{"formula": "ZnV3O7", "sg": "P-1", "case": "O 1s core level, reference: IrO2, in space group 136", "xc": "DFT (r2SCAN)", "core-electron binding energy (CEBE) measured from the VB top [eV]": 529.55, "core-level binding energy shift [eV]": -0.45, "core-level shift in the initial-state approximation [eV]": -1.20, "core-hole screening contribution to the binding energy shift [eV]": 0.74}
{"formula": "orthorhombic InZn2PN4", "sg": "No. 31", "case": "In 3d5/2", "xc": "hybrid DFT (HSE06)", "core-electron binding energy (CEBE) measured from the VB top [eV]": 440.62}
{"formula": "tetragonal WAl2O6", "sg": "No. 136", "case": "W 4f, reference: tungsten, in space group 229", "xc": "DFT (r2SCAN)", "core-electron binding energy (CEBE) measured from the VB top [eV]": 33.92, "core-level binding energy shift [eV]": 2.52, "core-level shift in the initial-state approximation [eV]": 1.08, "core-hole screening contribution to the binding energy shift [eV]": 1.44}
{"formula": "orthorhombic WBa2O5", "sg": "No. 62", "case": "O 1s", "xc": "hybrid DFT (HSE06)", "core-electron binding energy (CEBE) measured from the VB top [eV]": 526.45}
{"formula": "In4Te3", "sg": "Pnnm", "case": "Te 3d core level, reference: NiTe2, in space group 164", "xc": "DFT (r2SCAN)", "core-electron binding energy (CEBE) measured from the VB top [eV]": 572.50, "core-level binding energy shift [eV]": -0.12, "core-level shift in the initial-state approximation [eV]": -0.69, "core-hole screening contribution to the binding energy shift [eV]": 0.57}
{"formula": "triclinic Ca5Ge3O11", "sg": "No. 2", "case": "O 1s, reference: IrO2, in space group 136", "xc": "DFT (r2SCAN)", "core-electron binding energy (CEBE) measured from the VB top [eV]": 528.45, "core-level binding energy shift [eV]": -1.55, "core-level shift in the initial-state approximation [eV]": -3.63, "core-hole screening contribution to the binding energy shift [eV]": 2.08}
{"formula": "2H-CuYO2", "case": "Y 3d5/2", "xc": "hybrid DFT (HSE06)", "core-electron binding energy (CEBE) measured from the VB top [eV]": 154.54}
{"formula": "orthorhombic CuYS2", "sg": "No. 62", "case": "Cu 2p3/2", "xc": "hybrid DFT (HSE06)", "core-electron binding energy (CEBE) measured from the VB top [eV]": 929.51}
{"formula": "hexagonal Mo3WS8", "sg": "No. 187", "case": "W 4f, reference: tungsten, in space group 229", "xc": "DFT (r2SCAN)", "core-electron binding energy (CEBE) measured from the VB top [eV]": 32.16, "core-level binding energy shift [eV]": 0.76, "core-level shift in the initial-state approximation [eV]": 0.50, "core-hole screening contribution to the binding energy shift [eV]": 0.26}
{"formula": "strontium hexaaluminate (Al12SrO19)", "case": "O 1s", "xc": "hybrid DFT (HSE06)", "core-electron binding energy (CEBE) measured from the VB top [eV]": 527.76}
{"formula": "cubic TiBaO3", "sg": "No. 221", "case": "Ba 3d, reference: barium, in space group 229", "xc": "DFT (r2SCAN)", "core-electron binding energy (CEBE) measured from the VB top [eV]": 777.02, "core-level binding energy shift [eV]": -3.48, "core-level shift in the initial-state approximation [eV]": -5.17, "core-hole screening contribution to the binding energy shift [eV]": 1.68}
{"formula": "bixbyite Dy2O3", "case": "O 1s", "xc": "hybrid DFT (HSE06)", "core-electron binding energy (CEBE) measured from the VB top [eV]": 525.99}
{"formula": "Hf2ZrN4", "sg": "Cmcm", "case": "Hf 4f7/2 core level", "xc": "hybrid DFT (HSE06)", "core-electron binding energy (CEBE) measured from the VB top [eV]": 14.13}
{"formula": "chalcopyrite InAgSe2", "case": "Ag 3d, reference: silver, in space group 225", "xc": "DFT (r2SCAN)", "core-electron binding energy (CEBE) measured from the VB top [eV]": 367.43, "core-level binding energy shift [eV]": -0.87, "core-level shift in the initial-state approximation [eV]": -1.71, "core-hole screening contribution to the binding energy shift [eV]": 0.84}
{"formula": "orthorhombic TiK2O3", "sg": "No. 63", "case": "K 2p3/2", "xc": "hybrid DFT (HSE06)", "core-electron binding energy (CEBE) measured from the VB top [eV]": 289.99}